Calculated properties

Compound & Space group & Functional & Result \\
\hline
NaLa$_4$Pd$_{15}$ & No. 166 & r²SCAN & unit cell volume (hexagonal axes, 240 atoms) 4330 Å³ \\
LiTa$_{12}$O$_{12}$ & No. 229 & r²SCAN & unit cell volume 604.0 Å³; number of formula units Z 2; volume per atom 12.08 Å³ \\
CdSiSb$_2$ & No. 122 & GGA-PBEsol & unit cell volume (Z = 4) 475.9 Å³; volume per atom 29.75 Å³ \\
Pd$_2$InF$_8$ & No. 12 & r²SCAN+rVV10 & unit cell volume (22 atoms) 291.9 Å³ \\